Task: estimate the LDA result for the IrZr2 (101) surface [I4/mcm] (10.6 Å thin film) (remark: doubtful: it includes the strain energy of another functional's geometry).
Answer: surface energy 2.05 J/m²